Calculated properties

With HSE06 with spin–orbit coupling, we obtain for L12 Pt₃Pb an intrinsic charge-carrier density (n_i, 300 K) of 4e+20 cm⁻³, an intrinsic charge-carrier density (n_i, 600 K) of 5.3e+20 cm⁻³ and an intrinsic charge-carrier density (n_i, 900 K) of 6.8e+20 cm⁻³.
With r2SCAN+rVV10, we obtain for Bi2 O1 Sr4 in P2₁/m, monoclinic a B_0 of 28 GPa.
With r²SCAN, we obtain for In3 Rh1 Sc4 in P4/mmm, tetragonal a shortest Sc–Rh bond length of 2.78 Å and a shortest Sc–In bond length of 3.13 Å.
Calculations on Cu1 Mo1 V2 in P4/mmm, tetragonal with HSE06 yield a DOS near E_F (about ±0.2 eV) of 0.598 states/eV per atom and a Fermi velocity averaged over the Fermi surface of 3.573 10⁵ m/s.